{"formula": "Pmmn Ag3Sn(001) on I-42m Cu2CdGeTe4(001)", "xc": "r2SCAN+rVV10", "shortest distance across the interface [Å]": 2.60, "potential step due to the interface dipole [eV]": -0.06}